Calculated properties

1. 1T-niobium disulphide: rev-vdW-DF2 volume of the unit cell 56.69 Å³, number of formula units Z 1, volume per atom 18.90 Å³
2. trigonal Ga2(BO3)F3 (space group P31c, trigonal): r2SCAN volume of the unit cell (Z = 2) 170.6 Å³, volume per atom 9.480 Å³
3. monoclinic Se2S (space group C2, monoclinic): PBE+D3(BJ) volume of the unit cell (Z = 2) 141.2 Å³
4. monoclinic ZnHgSe2 (space group Cm, monoclinic): LDA volume of the unit cell 396.8 Å³, number of formula units Z 4
5. tetragonal CuSn3O4 (space group P4mm, tetragonal): rev-vdW-DF2 volume of the unit cell 134.1 Å³, number of atoms in the cell 8
6. NaAg2PS4 (space group I-42m): PBEsol volume of the unit cell (16 atoms) 347.8 Å³
7. InBSb2 (space group R3m): SevenNet-l3i5 (machine-learned potential) volume of the unit cell (hexagonal axes, 12 atoms) 319.7 Å³
8. Sn2HgSeTe2 (space group Imm2): PBEsol volume of the unit cell (Z = 2) 335.8 Å³
9. monoclinic BeZn2Ge3As6 (space group C2, monoclinic): PBEsol volume of the unit cell 513.1 Å³, number of atoms in the cell 24, volume per atom 21.38 Å³
10. tetragonal GaBAs2 (space group I-42d, tetragonal): r2SCAN volume of the unit cell 283.5 Å³, number of atoms in the cell 16, volume per atom 17.72 Å³
11. monoclinic ordered SiSe0.5S1.5 (space group C2, monoclinic): r2SCAN volume of the unit cell (12 atoms) 280.1 Å³
12. trigonal Fe8PtNi (space group P3m1, trigonal): EAM (force field) volume of the unit cell (Z = 1) 119.7 Å³